Simulation summary

Formula & Space group & System & Theory & Remark & Result \\
\hline
orthorhombic TiEu$_2$SbO$_7$ & Ima2, orthorhombic & - & DFT (r2SCAN) & - & mean Bader basin volume (Eu) 15.9 Å³; mean Bader basin volume (Ti) 7.0 Å³; mean Bader basin volume (Sb) 9.0 Å³; mean Bader basin volume (O) 13.4 Å³ \\
beta-MgMoO4 & C2/m & F on O's site, site 8j at 0.14 0.36 0.61, in the growth that favours it most & r2SCAN with HSE06 band edges & further charges may be stable & formation energy with Fermi level in mid gap 0.54 eV \\